Calculated properties

| crystal | symmetry | method | n-type Fermi surface complexity factor Nv*K* from HSE06 | smallest principal electron effective mass (HSE06) [mₑ] | largest principal electron effective mass (HSE06) [mₑ] | minimum vertical separation between the two lowest conduction bands near the CBM (HSE06) [eV] | assured electron Fermi-surface complexity factor Nv*K* at the HSE06 level | assured HSE06 electron DOS effective mass [mₑ] |
|---|---|---|---|---|---|---|---|---|
| dolomite-type SrSn(BO₃)₂ | R3̄ | HSE | 1 | 0.54 | 1.12 | 2.6 | 1 | 0.67 |